DFT results

ordered In<sub>0.75</sub>Ga<sub>0.25</sub>Sb (I-42m), missing Sb atom
functional: a hydrogen-like model (on r2SCAN+rVV10's band mass)
remark: a hydrogen-like estimate
distance of the anion vacancy's deepest level from a band edge, by DD-RSH-CAM: 0.00 eV
defect's donor level by DD-RSH-CAM, below the conduction-band bottom: 0.00 eV